DFT results

| Crystal | Symmetry | System | Method | Remark | Binding energy of the complex (Sr$_\text{La}^{-1}$ + V$_\text{La}^{-1}$ -> (Sr$_\text{La}$-V$_\text{La}$)$^{-2}$, energy cost of separating the pair) [eV] |
|---|---|---|---|---|---|
| rhombohedral lanthanum aluminium oxide | R$\bar{3}$c, no. 167 | pair made of the lanthanum vacancy and a strontium-on-lanthanum substitution (VLa–SrLa) | HSE | Sr_La–v_La(-2) has rearranged away from the named sites; the host may rearrange around Sr_La–v_La(-2) | 0.05 |